Calculated properties

According to GGA-PBE, ZrCo6Ge6 [P6/mmm] has a conventional cell volume (13 atoms) of 172.8 Å³.

At the r²SCAN level, TiAlGe [Cmcm] shows a conventional cell volume (Z = 4) of 188.4 Å³.

According to r²SCAN, Ni3Pd4Ag [P4/mmm] has a conventional cell volume (Z = 1) of 109.5 Å³.

At the SevenNet-l3i5 (machine-learned potential) level, BaSrTi2O6 [R3m] shows a conventional cell volume (hexagonal axes, 30 atoms) of 388.6 Å³.

According to r²SCAN+rVV10, ZrMo2S6 [Cm] has a conventional cell volume (Z = 2) of 347.5 Å³ and a volume per atom of 19.30 Å³.

According to HSE06+D3, CI4 [Cmc21] has a conventional cell volume (Z = 4) of 870.5 Å³.

According to r²SCAN, Sc4As4S3 [P-3m1] has a conventional cell volume of 242.4 Å³ and a number of formula units Z of 1.

According to r²SCAN, alpha-molybdenum diboride [P6/mmm] has a conventional cell volume (3 atoms) of 26.19 Å³ and a volume per atom of 8.730 Å³.

According to MACE-MPA-0 (machine-learned potential), Ni2Cu3Al4In [Cm] has a conventional cell volume (20 atoms) of 286.4 Å³.

At the revPBE+D3 level, Ba2TbNbO6 [I4/m] shows a conventional cell volume (20 atoms) of 304.6 Å³ and a volume per atom of 15.23 Å³.

According to HSE, TaMoSiC3 [P3m1] has a conventional cell volume (Z = 1) of 73.52 Å³ and a volume per atom of 12.25 Å³.

According to r²SCAN, In4Al3Sb6As [R3m] has a conventional cell volume (hexagonal axes, Z = 3) of 1332 Å³.